Computed values

Calculations on In3Sn (I4/mmm) with r2SCAN yield an interband ε2 (3 eV) of 5.6 and an interband ε2 (5 eV) of 1.2.